Computed values

Compound & Symmetry & Case & Functional & Result \\
\hline
niobium triselenide (NbSe3) & P2_1/m & temp. 300 K & r2SCAN+rVV10 & median vg (heat carriers, highest-κ direction) 1.7 km s⁻¹; κ-weighted median phonon lifetime for transport along the most conductive direction 15 ps \\
Cs2Al2Sb2O7 & P-3m1 & at 300 K & r2SCAN & median vg of heat-carrying phonons along the direction of lowest κ 1.3 km s⁻¹; median lifetime of heat-carrying phonons along the direction of lowest thermal conductivity 8.8 ps \\
beta-cadmium uranate & - & temp. 600 K & r2SCAN & median vg (heat carriers, highest-κ direction) 2.5 km s⁻¹; κ-weighted median phonon lifetime for transport along the most conductive direction 3.4 ps \\
InGeS3 & P-31m & temp. 300 K & r2SCAN+rVV10 & median vg (heat carriers, highest-κ direction) 2.6 km s⁻¹; κ-weighted median phonon lifetime for transport along the most conductive direction 16 ps \\
Mn3PtO8 & R-3m & at 300 K & r2SCAN+U+rVV10 & median vg of heat-carrying phonons along the direction of lowest κ 1.4 km s⁻¹; median lifetime of heat-carrying phonons along the direction of lowest thermal conductivity 41 ps \\
CaB2C2 & I4/mcm & temp. 600 K & r2SCAN & median vg of heat-carrying phonons along the direction of lowest κ 3.6 km s⁻¹; median lifetime of heat-carrying phonons along the direction of lowest thermal conductivity 3.5 ps \\
tantalum trisulfide (TaS3) & C2/m & temp. 600 K & r2SCAN+rVV10 & median vg of heat-carrying phonons along the direction of lowest κ 1.3 km s⁻¹; median lifetime of heat-carrying phonons along the direction of lowest thermal conductivity 35 ps \\
strontium lutetium oxide (SrLu2O4) & Pnma & temp. 300 K & r2SCAN & median vg of heat-carrying phonons along the direction of lowest κ 2.0 km s⁻¹; median lifetime of heat-carrying phonons along the direction of lowest thermal conductivity 21 ps \\
strontium sulfate (SrSO4) & P6_422 & temp. 300 K & r2SCAN & κ-weighted median phonon speed 2.6 km s⁻¹ \\
FeOF & Pnma & at 600 K & r2SCAN+U & median vg (heat carriers, highest-κ direction) 2.7 km s⁻¹; κ-weighted median phonon lifetime for transport along the most conductive direction 1.6 ps \\
SrRuSbO6 & P312 & temp. 600 K & r2SCAN & median vg (heat carriers, highest-κ direction) 2.2 km s⁻¹; κ-weighted median phonon lifetime for transport along the most conductive direction 5.3 ps \\
K2PdC2 & P-3m1 & temp. 300 K & r2SCAN & κ-weighted median phonon speed 5.4 km s⁻¹ \\
Nb3Se4 & P6_3/m & temp. 600 K & r2SCAN & median vg (heat carriers, highest-κ direction) 1.9 km s⁻¹; κ-weighted median phonon lifetime for transport along the most conductive direction 5.9 ps \\